First-principles data

compound & symmetry & functional & result \\
\hline
Zr3InN & R-3c & r²SCAN & imaginary part of the dielectric constant due to interband transitions at 3 eV 18; imaginary part of the dielectric constant due to interband transitions at 5 eV 6.8 \\
tetragonal NiCu2Au & I4/mmm, #139 & r²SCAN & imaginary part of the dielectric constant due to interband transitions at 3 eV 10; imaginary part of the dielectric constant due to interband transitions at 5 eV 5.3 \\
tetragonal TiBi & P4/nmm, #129 & r²SCAN+rVV10 & imaginary part of the dielectric constant due to interband transitions at 0.5 eV 26; imaginary part of the dielectric constant due to interband transitions at 0.75 eV 21; imaginary part of the dielectric constant due to interband transitions at 1 eV 16; imaginary part of the dielectric constant due to interband transitions at 1.25 eV 18; imaginary part of the dielectric constant due to interband transitions at 1.5 eV 22; imaginary part of the dielectric constant due to interband transitions at 2 eV 15 \\
tetragonal Hf3Co2Rh & P4/mmm, #123 & r²SCAN & imaginary part of the dielectric constant due to interband transitions at 0.5 eV 55; imaginary part of the dielectric constant due to interband transitions at 0.75 eV 33; imaginary part of the dielectric constant due to interband transitions at 1 eV 24; imaginary part of the dielectric constant due to interband transitions at 1.25 eV 16; imaginary part of the dielectric constant due to interband transitions at 1.5 eV 13; imaginary part of the dielectric constant due to interband transitions at 2 eV 13 \\
orthorhombic LaIr2Ga5 & Immm, #71 & r²SCAN & imaginary part of the dielectric constant due to interband transitions at 3 eV 12; imaginary part of the dielectric constant due to interband transitions at 5 eV 8.5 \\
orthorhombic TiRh8Sn2 & Immm, #71 & r²SCAN & imaginary part of the dielectric constant due to interband transitions at 0.5 eV 103; imaginary part of the dielectric constant due to interband transitions at 0.75 eV 77; imaginary part of the dielectric constant due to interband transitions at 1 eV 61; imaginary part of the dielectric constant due to interband transitions at 1.25 eV 55; imaginary part of the dielectric constant due to interband transitions at 1.5 eV 53; imaginary part of the dielectric constant due to interband transitions at 2 eV 32 \\
tetragonal Y2Cu4InGa3 & P-4m2, #115 & r²SCAN & imaginary part of the dielectric constant due to interband transitions at 0.5 eV 61; imaginary part of the dielectric constant due to interband transitions at 0.75 eV 35; imaginary part of the dielectric constant due to interband transitions at 1 eV 27; imaginary part of the dielectric constant due to interband transitions at 1.25 eV 19; imaginary part of the dielectric constant due to interband transitions at 1.5 eV 19; imaginary part of the dielectric constant due to interband transitions at 2 eV 7.6 \\
hexagonal LaYPd4Sn2 & P-6m2, #187 & r²SCAN & imaginary part of the dielectric constant due to interband transitions at 0.5 eV 54; imaginary part of the dielectric constant due to interband transitions at 0.75 eV 31; imaginary part of the dielectric constant due to interband transitions at 1 eV 22; imaginary part of the dielectric constant due to interband transitions at 1.25 eV 13; imaginary part of the dielectric constant due to interband transitions at 1.5 eV 10; imaginary part of the dielectric constant due to interband transitions at 2 eV 4.7 \\
hexagonal DyMgIn & P-62m, #189 & r²SCAN & imaginary part of the dielectric constant due to interband transitions at 0.5 eV 22; imaginary part of the dielectric constant due to interband transitions at 0.75 eV 32; imaginary part of the dielectric constant due to interband transitions at 1 eV 42; imaginary part of the dielectric constant due to interband transitions at 1.25 eV 38; imaginary part of the dielectric constant due to interband transitions at 1.5 eV 40; imaginary part of the dielectric constant due to interband transitions at 2 eV 24 \\
orthorhombic Ca2LaIr & Cmcm, #63 & r²SCAN+rVV10 & imaginary part of the dielectric constant due to interband transitions at 0.5 eV 56; imaginary part of the dielectric constant due to interband transitions at 0.75 eV 37; imaginary part of the dielectric constant due to interband transitions at 1 eV 35; imaginary part of the dielectric constant due to interband transitions at 1.25 eV 24; imaginary part of the dielectric constant due to interband transitions at 1.5 eV 18; imaginary part of the dielectric constant due to interband transitions at 2 eV 13 \\
CrRh2O6 & P-31m & r²SCAN & imaginary part of the dielectric constant due to interband transitions at 3 eV 7.7; imaginary part of the dielectric constant due to interband transitions at 5 eV 7.1 \\
tetragonal CaNi4SbAs2 & P4/mmm, #123 & r²SCAN & imaginary part of the dielectric constant due to interband transitions at 0.5 eV 40; imaginary part of the dielectric constant due to interband transitions at 0.75 eV 35; imaginary part of the dielectric constant due to interband transitions at 1 eV 25; imaginary part of the dielectric constant due to interband transitions at 1.25 eV 16; imaginary part of the dielectric constant due to interband transitions at 1.5 eV 13; imaginary part of the dielectric constant due to interband transitions at 2 eV 12 \\
orthorhombic Nb2WAu & Cmmm, #65 & r²SCAN & imaginary part of the dielectric constant due to interband transitions at 3 eV 18; imaginary part of the dielectric constant due to interband transitions at 5 eV 16 \\
Ti5P2 & C2/c & r²SCAN & imaginary part of the dielectric constant due to interband transitions at 3 eV 12; imaginary part of the dielectric constant due to interband transitions at 5 eV 9.3 \\
orthorhombic ZrIn2 & Cmmm, #65 & r²SCAN & imaginary part of the dielectric constant due to interband transitions at 0.5 eV 43; imaginary part of the dielectric constant due to interband transitions at 0.75 eV 32; imaginary part of the dielectric constant due to interband transitions at 1 eV 34; imaginary part of the dielectric constant due to interband transitions at 1.25 eV 27; imaginary part of the dielectric constant due to interband transitions at 1.5 eV 25; imaginary part of the dielectric constant due to interband transitions at 2 eV 25 \\
Y2Zn2Ga3 & Cmcm & r²SCAN & imaginary part of the dielectric constant due to interband transitions at 3 eV 15; imaginary part of the dielectric constant due to interband transitions at 5 eV 9.0 \\
cubic CaMgPt4 & F-43m, #216 & r²SCAN & imaginary part of the dielectric constant due to interband transitions at 3 eV 11; imaginary part of the dielectric constant due to interband transitions at 5 eV 6.0 \\
cubic YbNiCu4 & F-43m, #216 & r²SCAN & imaginary part of the dielectric constant due to interband transitions at 0.5 eV 119; imaginary part of the dielectric constant due to interband transitions at 0.75 eV 49; imaginary part of the dielectric constant due to interband transitions at 1 eV 33; imaginary part of the dielectric constant due to interband transitions at 1.25 eV 49; imaginary part of the dielectric constant due to interband transitions at 1.5 eV 30; imaginary part of the dielectric constant due to interband transitions at 2 eV 24 \\
tetragonal NiCu5Ga2 & P4/mmm, #123 & r²SCAN & imaginary part of the dielectric constant due to interband transitions at 0.5 eV 51; imaginary part of the dielectric constant due to interband transitions at 0.75 eV 17; imaginary part of the dielectric constant due to interband transitions at 1 eV 8.0; imaginary part of the dielectric constant due to interband transitions at 1.25 eV 8.9; imaginary part of the dielectric constant due to interband transitions at 1.5 eV 14; imaginary part of the dielectric constant due to interband transitions at 2 eV 10 \\
tetragonal Y5ZnTe4 & I4/m, #87 & r²SCAN+rVV10 & imaginary part of the dielectric constant due to interband transitions at 0.5 eV 28; imaginary part of the dielectric constant due to interband transitions at 0.75 eV 26; imaginary part of the dielectric constant due to interband transitions at 1 eV 24; imaginary part of the dielectric constant due to interband transitions at 1.25 eV 17; imaginary part of the dielectric constant due to interband transitions at 1.5 eV 11; imaginary part of the dielectric constant due to interband transitions at 2 eV 7.9 \\
Ba2NiCuN & P4/mmm & r²SCAN & imaginary part of the dielectric constant due to interband transitions at 0.5 eV 29; imaginary part of the dielectric constant due to interband transitions at 0.75 eV 20; imaginary part of the dielectric constant due to interband transitions at 1 eV 19; imaginary part of the dielectric constant due to interband transitions at 1.25 eV 13; imaginary part of the dielectric constant due to interband transitions at 1.5 eV 7.8; imaginary part of the dielectric constant due to interband transitions at 2 eV 8.9 \\
tetragonal Ni7AsP2 & I4/mmm, #139 & r²SCAN & imaginary part of the dielectric constant due to interband transitions at 0.5 eV 65; imaginary part of the dielectric constant due to interband transitions at 0.75 eV 66; imaginary part of the dielectric constant due to interband transitions at 1 eV 29; imaginary part of the dielectric constant due to interband transitions at 1.25 eV 32; imaginary part of the dielectric constant due to interband transitions at 1.5 eV 24; imaginary part of the dielectric constant due to interband transitions at 2 eV 16 \\
CaLaAu4Zn2 & P4/mmm & r²SCAN & imaginary part of the dielectric constant due to interband transitions at 0.5 eV 105; imaginary part of the dielectric constant due to interband transitions at 0.75 eV 54; imaginary part of the dielectric constant due to interband transitions at 1 eV 35; imaginary part of the dielectric constant due to interband transitions at 1.25 eV 30; imaginary part of the dielectric constant due to interband transitions at 1.5 eV 21; imaginary part of the dielectric constant due to interband transitions at 2 eV 10 \\
tetragonal La2MgPd3P4 & P-4m2, #115 & r²SCAN & imaginary part of the dielectric constant due to interband transitions at 0.5 eV 42; imaginary part of the dielectric constant due to interband transitions at 0.75 eV 26; imaginary part of the dielectric constant due to interband transitions at 1 eV 23; imaginary part of the dielectric constant due to interband transitions at 1.25 eV 14; imaginary part of the dielectric constant due to interband transitions at 1.5 eV 12; imaginary part of the dielectric constant due to interband transitions at 2 eV 13 \\
tetragonal Y2NiGa7 & P4mm, #99 & r²SCAN & imaginary part of the dielectric constant due to interband transitions at 3 eV 17; imaginary part of the dielectric constant due to interband transitions at 5 eV 8.7 \\
La2CdIn & Fm-3m & r²SCAN & imaginary part of the dielectric constant due to interband transitions at 3 eV 10; imaginary part of the dielectric constant due to interband transitions at 5 eV 5.5 \\
tetragonal LaAg4Al2 & I4/mmm, #139 & r²SCAN & imaginary part of the dielectric constant due to interband transitions at 3 eV 14; imaginary part of the dielectric constant due to interband transitions at 5 eV 4.9 \\
orthorhombic Nb3WMo8 & Immm, #71 & r²SCAN & imaginary part of the dielectric constant due to interband transitions at 3 eV 23; imaginary part of the dielectric constant due to interband transitions at 5 eV 21 \\
tetragonal Li2Mg3Ir2Al & P-4m2, #115 & r²SCAN & imaginary part of the dielectric constant due to interband transitions at 0.5 eV 62; imaginary part of the dielectric constant due to interband transitions at 0.75 eV 32; imaginary part of the dielectric constant due to interband transitions at 1 eV 37; imaginary part of the dielectric constant due to interband transitions at 1.25 eV 28; imaginary part of the dielectric constant due to interband transitions at 1.5 eV 20; imaginary part of the dielectric constant due to interband transitions at 2 eV 14 \\
ZnIn12Bi3 & P4/mmm & r²SCAN & imaginary part of the dielectric constant due to interband transitions at 0.5 eV 236; imaginary part of the dielectric constant due to interband transitions at 0.75 eV 122; imaginary part of the dielectric constant due to interband transitions at 1 eV 72; imaginary part of the dielectric constant due to interband transitions at 1.25 eV 54; imaginary part of the dielectric constant due to interband transitions at 1.5 eV 35; imaginary part of the dielectric constant due to interband transitions at 2 eV 22 \\
Ti2Ta2Nb5 & P-1 & r²SCAN & imaginary part of the dielectric constant due to interband transitions at 0.5 eV 180; imaginary part of the dielectric constant due to interband transitions at 0.75 eV 77; imaginary part of the dielectric constant due to interband transitions at 1 eV 37; imaginary part of the dielectric constant due to interband transitions at 1.25 eV 23; imaginary part of the dielectric constant due to interband transitions at 1.5 eV 17; imaginary part of the dielectric constant due to interband transitions at 2 eV 13 \\
Sc6Ru5Pd & Immm & r²SCAN & imaginary part of the dielectric constant due to interband transitions at 0.5 eV 62; imaginary part of the dielectric constant due to interband transitions at 0.75 eV 24; imaginary part of the dielectric constant due to interband transitions at 1 eV 13; imaginary part of the dielectric constant due to interband transitions at 1.25 eV 8.9; imaginary part of the dielectric constant due to interband transitions at 1.5 eV 9.5; imaginary part of the dielectric constant due to interband transitions at 2 eV 12 \\